First-principles data

(101)-oriented Ti3P surface [P4_2/n, no. 86] | r²SCAN | work function: 3.70 eV
(001)-oriented Sn3Ge surface [Pmma, no. 51] | r²SCAN | work function: 4.33 eV
(110)-oriented η-Nb3Fe3N surface, terminated by half a plane of Fe, with Nb2Fe3N beneath | r²SCAN | work function: 3.83 eV
(100)-oriented Mn2Co3Al surface [Cmmm, no. 65] | r²SCAN | work function: 4.49 eV
(211)-oriented vanadium surface [Im-3m, no. 229], V-terminated, with V beneath | r²SCAN | work function: 3.93 eV; vs observed: V (Im-3m): work function 4.44 eV (contact potential)
AlB2-type HfB2 [P6/mmm], (11-20) surface, 10.9 Å film | DFT-LDA | work function: 4.68 eV; vs observed: HfB2 (P6/mmm): work function 3.6 eV (298 K)
(11-20)-oriented Zr6CuBi2 surface [P-62m, no. 189], Zr-terminated, with 2 Zr beneath | r²SCAN | work function: 3.67 eV
(110)-oriented GeSi64 surface [P-43m, no. 215], terminated by half a plane of Si, with GeSi16 beneath | r²SCAN | work function: 5.09 eV